Calculated properties

According to HSE06, Ba4 Hf1 O8 Pd2 (Immm) has a cell volume of 488.4 Å³ and a number of atoms in the cell of 30.